Computed values

Sc2TeSe (R3m, #160) by r2SCAN+rVV10 => E_form -1.6 eV atom⁻¹
Cu2GeSiTe4 (Fmm2, #42) by r2SCAN+rVV10 => optical dielectric constant (real part, 633 nm) 10, dielectric loss factor ε″ at 633 nm wavelength 7.1